Computed values

| compound | space group | theory | result |
|---|---|---|---|
| NiCuGa4 | I4/mcm | r²SCAN | resistivity times mean free path along worst axis 9.47 ×10⁻¹⁶ Ω m² |
| Mg₂Ag₂Zn₅Al | P4/mbm, #127 | r²SCAN | resistivity times mean free path along worst axis 19.3 ×10⁻¹⁶ Ω m² |
| RuRhPt₂ | I4̄m2, #119 | r²SCAN | resistivity times mean free path along worst axis 8.27 ×10⁻¹⁶ Ω m² |
| Ni2Rh | Cmcm | r²SCAN | resistivity times mean free path along worst axis 10.6 ×10⁻¹⁶ Ω m²; spin polarisation of current 10 % |
| HfPdGe | P2₁/m, #11 | r²SCAN | resistivity times mean free path along worst axis 80.7 ×10⁻¹⁶ Ω m² |
| Hf₄ZnPN₂ | P6̄m2, #187 | r²SCAN | resistivity times mean free path along worst axis 34.0 ×10⁻¹⁶ Ω m² |
| Zr₆GeP₂ | P6̄2m, #189 | r²SCAN | resistivity times mean free path along worst axis 45.0 ×10⁻¹⁶ Ω m² |
| AuZn₅Ga₂ | Cm, #8 | r²SCAN | resistivity times mean free path along worst axis 16.0 ×10⁻¹⁶ Ω m² |
| MgRh₃ | Imm2, #44 | r²SCAN | resistivity times mean free path along worst axis 18.2 ×10⁻¹⁶ Ω m² |
| ScTaB₃ | Cmcm, #63 | r²SCAN | resistivity times mean free path along worst axis 19.7 ×10⁻¹⁶ Ω m² |
| PdRhO₄ | P2₁/c, #14 | r²SCAN | resistivity times mean free path along worst axis 173 ×10⁻¹⁶ Ω m²; spin polarisation of current -100 % |
| AgAu₂Sn₈ | C2/m, #12 | r²SCAN | resistivity times mean free path along worst axis 17.1 ×10⁻¹⁶ Ω m² |
| Ca₂Cu₃Ga₄ | Fmmm, #69 | r²SCAN | resistivity times mean free path along worst axis 13.3 ×10⁻¹⁶ Ω m² |
| Pd₄AuS | C2/c, #15 | r²SCAN | resistivity times mean free path along worst axis 16.7 ×10⁻¹⁶ Ω m² |
| Cr₃Mn₂Ga₂ | R3̄m, #166 | r²SCAN | resistivity times mean free path along worst axis 37.7 ×10⁻¹⁶ Ω m² |
| NiRhAl₂ | P4/mmm, #123 | r²SCAN | resistivity times mean free path along worst axis 15.8 ×10⁻¹⁶ Ω m² |
| Ca₅Rh₃ | P6₃/mcm, #193 | r²SCAN | resistivity times mean free path along worst axis 73.5 ×10⁻¹⁶ Ω m² |
| Hf3Ni2PtZn3 | P-62m | r²SCAN | resistivity times mean free path along worst axis 18.8 ×10⁻¹⁶ Ω m² |
| SrPdZn₂ | R3̄m, #166 | r²SCAN | resistivity times mean free path along worst axis 31.0 ×10⁻¹⁶ Ω m² |
| Sc₄BiP₃ | P6₃/mmc, #194 | r²SCAN | resistivity times mean free path along worst axis 216 ×10⁻¹⁶ Ω m² |
| CaLa2Y | R-3m | r²SCAN | resistivity times mean free path along worst axis 33.5 ×10⁻¹⁶ Ω m² |
| CuInSn₄ | C2/c, #15 | r²SCAN | resistivity times mean free path along worst axis 16.5 ×10⁻¹⁶ Ω m² |
| Ca₃Pd₂Pt | P4/mmm, #123 | r²SCAN | resistivity times mean free path along worst axis 25.3 ×10⁻¹⁶ Ω m² |
| Ti₃Nb₂Ir | Cmmm, #65 | r²SCAN | resistivity times mean free path along worst axis 11.5 ×10⁻¹⁶ Ω m² |